Calculated properties

| compound | space group | theory | result |
|---|---|---|---|
| orthorhombic ordered Hg0.5Zn0.5Se | Pnma | r2SCAN+rVV10 shifted to the HSE06 gap | long-wavelength refractive index 2.59; high-frequency dielectric constant 6.73; refractive index at a wavelength of 589 nm 2.89; Δn (long-wavelength limit) 0.335; double refraction for 589 nm light 0.520; E_onset (direct absorption, α = 1/μm) 1.25 eV |
| MnVF5 | Immm | r2SCAN+U shifted to the HSE06 gap | long-wavelength refractive index 1.50; high-frequency dielectric constant 2.26; refractive index at a wavelength of 589 nm 1.52; Δn (long-wavelength limit) 0.046; double refraction for 589 nm light 0.051; Abbe number 54 |
| tetragonal WCs2OCl5 | I4mm | r2SCAN+U+rVV10 shifted to the HSE06 gap | long-wavelength refractive index 1.86; high-frequency dielectric constant 3.45; refractive index at a wavelength of 589 nm 1.91; Δn (long-wavelength limit) 0.026; double refraction for 589 nm light 0.027; Abbe number 19 |
| triclinic C5H22B11NSn | P-1 | r2SCAN+rVV10 shifted to the HSE06 gap | long-wavelength refractive index 1.83; high-frequency dielectric constant 3.33; refractive index at a wavelength of 589 nm 1.86; Δn (long-wavelength limit) 0.124; double refraction for 589 nm light 0.142; Abbe number 32 |